We ran HSE06 on SrVSiO5 in C2/c and found that its electronic permittivity is 4.17, its refractive index is 2.04, its birefringence is 0.350, its reflectance below the gap is 0.117 and its electronic polarisability is 11.7 Å³ per formula unit.